First-principles data

We ran r²SCAN+rVV10, for the best-conducting or the mean polarisation on Lu$_{3}$PtAl$_{3}$Ge$_{2}$ (P$\bar{6}$2m, No. 189) (remark: above a zero of ε1 at 0.92 eV that is too damped to count) and found that its lowest plasmon energy for the electric field along the most conductive direction or averaged over directions is 16.37 eV.

When Cr$_{4}$Ga$_{2}$CN (P$\bar{3}$m1, No. 164) is calculated with r²SCAN, for the best-conducting or the mean polarisation (remark: above a zero of ε1 at 0.41 eV that is too damped to count), the lowest plasmon energy for the electric field along the most conductive direction or averaged over directions is 13.67 eV.

We ran r²SCAN, for the best-conducting or the mean polarisation on Sc$_{2}$Co$_{3}$Si$_{5}$ (Ibam, No. 72) (remark: above a zero of ε1 at 1.48 eV that is too damped to count) and found that its lowest plasmon energy for the electric field along the most conductive direction or averaged over directions is 18.97 eV.

When cubic barium platinate (Pm$\bar{3}$m, #221) is calculated with r²SCAN, for the best-conducting or the mean polarisation (remark: above a zero of ε1 at 2.36 eV that is too damped to count), the lowest plasmon energy for the electric field along the most conductive direction or averaged over directions is 2.86 eV.

We ran r²SCAN, for the best-conducting or the mean polarisation on YZrTe$_{2}$ (R$\bar{3}$m, No. 166) (remark: above a zero of ε1 at 0.43 eV that is too damped to count) and found that its lowest plasmon energy for the electric field along the most conductive direction or averaged over directions is 16.57 eV.

We ran r²SCAN+rVV10, for the best-conducting or the mean polarisation on BaCu$_{2}$Sn$_{2}$ (C2/m, No. 12) (remark: above a zero of ε1 at 1.44 eV that is too damped to count) and found that its lowest plasmon energy for the electric field along the most conductive direction or averaged over directions is 11.90 eV.

We ran r²SCAN, for the best-conducting or the mean polarisation on Nd$_{2}$RuC$_{4}$ (Ibam, No. 72) (remark: above a zero of ε1 at 0.48 eV that is too damped to count) and found that its lowest plasmon energy for the electric field along the most conductive direction or averaged over directions is 14.11 eV.

When SrIn$_{4}$O$_{6}$ (Cmcm, No. 63) is calculated with r²SCAN, for the best-conducting or the mean polarisation, the lowest plasmon energy for the electric field along the most conductive direction or averaged over directions is 2.09 eV.